Computed values

[DFT (PBEsol)] As1 Mg1 Rb1 (space group P4/nmm, #129): single-crystal elastic constant C13 = 14.48 GPa, single-crystal elastic constant C33 = 33.77 GPa, single-crystal elastic constant C44 = 12.29 GPa, isotropic Poisson ratio (VRH) = 0.222, vL (polycrystal) = 3.673 km/s, transverse elastic wave velocity in the polycrystal = 2.195 km/s
[GAM] Ge1 Si4 Sn1 (space group I-4m2, #119): single-crystal elastic constant C13 = 46.18 GPa, single-crystal elastic constant C33 = 133.9 GPa, single-crystal elastic constant C44 = 66.58 GPa, isotropic Poisson ratio (VRH) = 0.201, empirically predicted hardness HV = 8.460 GPa, vL (polycrystal) = 6.405 km/s
[BLYP] Br1 F2 K1 (space group P6_3/mmc, #194): single-crystal elastic constant C13 = 14.67 GPa, single-crystal elastic constant C33 = 36.16 GPa, single-crystal elastic constant C44 = 1.26 GPa, isotropic Poisson ratio (VRH) = 0.407
[DFT (PBEsol)] Ge1 Hf1 Nb1 Ti1 (space group P4mm, #99): single-crystal elastic constant C13 = 103.6 GPa, single-crystal elastic constant C33 = 225.6 GPa, single-crystal elastic constant C44 = 74.30 GPa, isotropic Poisson ratio (VRH) = 0.334, vL (polycrystal) = 4.743 km/s, transverse elastic wave velocity in the polycrystal = 2.366 km/s
[r2SCAN meta-GGA] Bi2 Cs1 Mg2 Rb1 (space group P4mm, #99): single-crystal elastic constant C13 = 10.20 GPa, single-crystal elastic constant C33 = 22.90 GPa, single-crystal elastic constant C44 = 6.70 GPa, isotropic Poisson ratio (VRH) = 0.244, vL (polycrystal) = 2.540 km/s, transverse elastic wave velocity in the polycrystal = 1.478 km/s
[DFT (PBEsol)] Al2 Ir3 Mn1 (space group P-3m1, #164): single-crystal elastic constant C13 = 143.2 GPa, single-crystal elastic constant C33 = 453.7 GPa, single-crystal elastic constant C44 = 108.1 GPa, maximum local spin moment = 3.411 μB, isotropic Poisson ratio (VRH) = 0.292, vL (polycrystal) = 5.374 km/s
[DFT (PBEsol)] ZrIn2Al (space group I-4m2): single-crystal elastic constant C13 = 47.39 GPa, single-crystal elastic constant C33 = 170.4 GPa, single-crystal elastic constant C44 = 62.93 GPa, isotropic Poisson ratio (VRH) = 0.228, vL (polycrystal) = 5.011 km/s, transverse elastic wave velocity in the polycrystal = 2.973 km/s
[DFT (PBEsol)] Fe6 Ga1 Ir1 (space group R-3m, #166): single-crystal elastic constant C13 = 106.1 GPa, single-crystal elastic constant C33 = 398.6 GPa, single-crystal elastic constant C44 = 62.40 GPa, maximum local spin moment = 2.473 μB, isotropic Poisson ratio (VRH) = 0.336, vL (polycrystal) = 5.404 km/s